With DFT-r2SCAN, we obtain for CaLaAl (R-3m) a colour CIELAB (L*) of 83, a colour CIELAB (a*) of -3, a colour CIELAB (b*) of 3 and a colour CIELAB (C*) of 5.

Calculations on TaCo (R-3m) with DFT-r2SCAN yield a density of 13.34 g/cm³, a mean distance to the nearest neighbour of 2.655 Å, a lattice constant a of 2.888 Å, a lattice constant c of 12.40 Å and a shortest distance from Co to another atom of 2.655 Å.

Calculations on CsNd2CuSe3S (Cmcm) (elements: metals) with DFT-HSE06 (remark: another defect is cheaper) yield an energy of the cheapest swap of two unlike atoms of 2.34 eV.

With revTPSS, we obtain for tetragonal Co3CuAl4 (P4/mmm) a density of states within about 0.2 eV of the Fermi level of 0.373 states/eV per atom.

Calculations on rhombohedral Hf4N3 (R3m) with r2SCAN, harmonic yield a top of the phonon spectrum by r2SCAN of 569 cm⁻¹, a lowest phonon among the waves that double the cell (negative if imaginary) by r2SCAN of 25 cm⁻¹ and a ratio of the lowest phonon gap's upper edge to its lower by r2SCAN (1 if there is no gap) of 2.114.

With HSE12s, we obtain for hexagonal TaRhPt (P63/mmc) a bulk modulus of 283 GPa.

With r2SCAN+rVV10, we obtain for CsTbHgSe3 (Cmcm) a volume of 30.9 Å³ per atom.

Calculations on orthorhombic BaDyCuTe3 (Cmcm) with r2SCAN and r2SCAN+rVV10 yield a static dielectric constant of 15.8.

Calculations on trigonal WMo2Se4S2 (P3m1) with r2SCAN + SOC (remark: The undoped crystal's own electrons and holes change the coefficient by 10 μV/K or more up to 10¹⁹ per cm³ at 900 K, and the second set's often at heavier doping and lower temperature too. Those values hang on the gap, and on giving electrons and holes the same relaxation time. r2SCAN usually makes a gap too narrow. HSE06 gives these bands a gap of 1.13 eV) yield a undoped Seebeck coefficient with scattering by density of states (600 K) of -472 μV/K and a undoped Seebeck coefficient with scattering by density of states (900 K) of -375 μV/K.

Calculations on monoclinic Sr3CeTh2N6 (C2/m) with DFT-HSE06 yield a calculated band gap of 1.96 eV.

Calculations on tetragonal MgNi9Ge2 (P4/mmm) with DFT-r2SCAN yield a net magnetic moment of 0.19 μB per atom.

Calculations on tetragonal ZrInSn2 (P4/mmm) with DFT-r2SCAN yield a volume of 23.5 Å³ per atom.